Computed values

* geikielite (TiMgO₃): vdW-DF-cx unit-cell volume (hexagonal axes) 312.4 Å³, number of formula units Z 6, volume per atom 10.41 Å³
* SnTaZrS₆ [Cm, monoclinic]: rVV10 unit-cell volume 407.2 Å³, number of formula units Z 2
* Ti₁₃Sc₁₉N₃₂ [R32, rhombohedral]: r2SCAN unit-cell volume (hexagonal axes) 2010 Å³, number of formula units Z 3
* NH3 phase I [P213]: r2SCAN unit-cell volume 125.6 Å³, number of formula units Z 4
* TlCs₃Sb₂ [Ibam, orthorhombic]: r²SCAN+rVV10 unit-cell volume 1123 Å³, number of atoms in the cell 24
* Fe6Zn2C [Fm-3m]: r2SCAN unit-cell volume (36 atoms) 412.2 Å³
* Mo₂Hf₂C₃ [R3̄m, rhombohedral]: r²SCAN+rVV10 unit-cell volume (hexagonal axes, 21 atoms) 264.4 Å³, volume per atom 12.59 Å³
* double perovskite CaBa₂TeO₆: r2SCAN unit-cell volume (Z = 4) 593.2 Å³
* PbMgF₆ [R3̄, rhombohedral]: SevenNet-l3i5 (machine-learned potential) unit-cell volume (hexagonal axes, Z = 3) 361.3 Å³
* GaZr₂N [Cm, monoclinic]: PET-OMAD-S (machine-learned potential) unit-cell volume (Z = 2) 126.2 Å³
* ScGeS₃ [R3̄, rhombohedral]: rev-vdW-DF2 unit-cell volume (hexagonal axes) 650.7 Å³, number of atoms in the cell 30
* Ag₃Sb₄S₈ [C2/m, monoclinic]: r2SCAN unit-cell volume 659.4 Å³, number of atoms in the cell 30, volume per atom 21.98 Å³
* Hf2S [Cmcm]: r2SCAN unit-cell volume 231.0 Å³, number of atoms in the cell 12
* BeMgSi₂P₄ [I4̄, tetragonal]: HSE06 unit-cell volume 298.9 Å³, number of atoms in the cell 16
* GaAlBi2 [P-4m2]: LAK unit-cell volume 138.8 Å³, number of formula units Z 1, volume per atom 34.69 Å³
* V₆BC₃ [Amm2, orthorhombic]: r2SCAN unit-cell volume (Z = 2) 185.2 Å³
* Hf₂Mg₃O₇ [Cmc2₁, orthorhombic]: r2SCAN unit-cell volume (Z = 4) 535.3 Å³
* Bi₄O₇ [P1̄, triclinic]: HSE06 unit-cell volume 344.8 Å³, number of formula units Z 2
* Ag₂CsI₃ [Immm, orthorhombic]: HSE06 unit-cell volume 477.0 Å³, number of atoms in the cell 12, volume per atom 39.75 Å³
* PdCs₂I₃Cl₃ [R3m, rhombohedral]: r²SCAN+rVV10 unit-cell volume (hexagonal axes, Z = 3) 944.5 Å³
* Th₄Si₂AsSe [I4/mmm, tetragonal]: r²SCAN+rVV10 unit-cell volume 432.0 Å³, number of atoms in the cell 16
* Al₃ZnSc₂ [R3̄m, rhombohedral]: LDA unit-cell volume (hexagonal axes, 18 atoms) 302.8 Å³
* SnAu₄P₁₀ [R3m, rhombohedral]: r2SCAN unit-cell volume (hexagonal axes, 45 atoms) 880.6 Å³
* Cs2Hg2Te2S [C2/m]: r²SCAN+rVV10 unit-cell volume (14 atoms) 519.4 Å³
* Cd₂₆AgSe₂₆At [F4̄3m, cubic]: HSEsol unit-cell volume 6106 Å³, number of atoms in the cell 216, volume per atom 28.27 Å³
* SbSe₃ [P1, triclinic]: r²SCAN+rVV10 unit-cell volume 1329 Å³, number of atoms in the cell 48
* Mo₃Li₂Se₄ [R3̄, rhombohedral]: r2SCAN unit-cell volume (hexagonal axes) 1021 Å³, number of formula units Z 6
* ZrMg₂N₂ [P3̄m1, trigonal]: r²SCAN+rVV10 unit-cell volume 68.00 Å³, number of formula units Z 1
* SnPb₃S₄ [C2/c, monoclinic]: PET-OMat-S (machine-learned potential) unit-cell volume 848.7 Å³, number of atoms in the cell 32
* AlRhCa [Pnma, orthorhombic]: r2SCAN unit-cell volume (12 atoms) 231.7 Å³
* ScMnPd2 [Fm-3m]: r2SCAN unit-cell volume (Z = 4) 262.7 Å³, volume per atom 16.42 Å³
* MgPd2Sn [Fm-3m]: PBE unit-cell volume (Z = 4) 275.0 Å³, volume per atom 17.19 Å³